Computed values

* rutile iridium(IV) oxide: PBE volume of the conventional unit cell (6 atoms) 65.74 Å³
* GaInAsSb (Pmm2): PBEsol unit-cell volume 113.6 Å³, number of formula units Z 1
* titanium(III) oxide chloride (TiOCl) (Pmmn): r2SCAN+D3 volume of the conventional unit cell 101.0 Å³, number of atoms in the cell 6, volume per atom 16.83 Å³
* Ba2Bi5As (Cm): MACE-MPA-0 (machine-learned potential) cell volume V 592.7 Å³, number of atoms in the cell 16
* Na₂Cd₃SeS₃ (R3m): PBEsol unit cell volume (hexagonal axes) 683.4 Å³, number of atoms in the cell 27, volume per atom 25.31 Å³
* LaRhNiP2 (I-4m2): MACE-MPA-0 (machine-learned potential) unit cell volume 161.2 Å³, number of atoms in the cell 10
* cadmium(II) sulfide (CdS) (P6₃mc): PBEsol+D3 unit cell volume (Z = 4) 191.7 Å³, volume per atom 23.97 Å³
* AgAu₂In (Cmc2₁): HSE06 volume of the conventional unit cell (Z = 4) 300.8 Å³
* Cs2BeMn2Te4 (Ibam): r2SCAN+rVV10 volume of the unit cell (36 atoms) 1187 Å³, volume per atom 32.96 Å³
* In₄N₃Sb (R3m): HSE06 unit cell volume (hexagonal axes) 472.4 Å³, number of formula units Z 3
* wurtzite InAs (P63mc): PBE volume of the unit cell (Z = 2) 117.9 Å³
* HfZr₂In (P4/mmm): r2SCAN cell volume 90.80 Å³, number of formula units Z 1
* Th₂MoC₂ (P2₁/m): r2SCAN unit cell volume (10 atoms) 185.1 Å³
* Fe₂ZnSn₄ (R-3m): PBEsol (remark: not the ground state) unit cell volume (hexagonal axes) 402.8 Å³, number of atoms in the cell 21
* Ta6WC7 (C2/m): PBEsol cell volume 303.4 Å³, number of atoms in the cell 28, volume per atom 10.83 Å³
* Nb3Ir5 (Amm2): PBEsol unit-cell volume 241.7 Å³, number of atoms in the cell 16
* monoclinic ZrO2 (P21/c): PBEsol conventional cell volume 139.6 Å³, number of atoms in the cell 12
* chalcopyrite zinc silicon diphosphide (I-42d): HSE06 unit cell volume (16 atoms) 305.5 Å³, volume per atom 19.09 Å³
* PdAl₈ (I4/mmm): EAM (force field) cell volume V 294.5 Å³, number of formula units Z 2, volume per atom 16.36 Å³
* MnFe₂CoNi₂ (P4mm): MEAM (force field) unit-cell volume (Z = 1) 69.03 Å³
* inverse spinel dimagnesium titanate (Imma): r2SCAN+U volume of the unit cell (Z = 4) 300.4 Å³, volume per atom 10.73 Å³
* TaNb (P4/nmm): PET-OMat-S (machine-learned potential) cell volume V (4 atoms) 73.10 Å³
* RbScS₂ (P6₃/mmc): LDA unit cell volume 180.6 Å³, number of formula units Z 2
* YInTe₂ (R-3m): r2SCAN+rVV10 unit-cell volume (hexagonal axes, Z = 3) 400.8 Å³